First-principles data

r²SCAN+D3(BJ) run on In3GaTeSe3 (space group Cm) (remark: doubtful: it includes the strain energy of another functional's geometry) finished: E_rel (reference: Pm ordering, 39% unlike pairs) = 3.900 meV atom⁻¹